compound & symmetry & case & theory & smallest direct quasiparticle gap from G0W0 on top of r2SCAN [eV] & Eg,dir − Eg (G0W0 on r2SCAN) [eV] \\
\hline
CsKAg4Te2Se & C2/m, monoclinic & start: r²SCAN & G₀W₀@r2SCAN & 0.69 & 0.00 \\
GeSi7 & I-42m, tetragonal & start: r²SCAN & G₀W₀@r2SCAN & 1.37 & 0.13 \\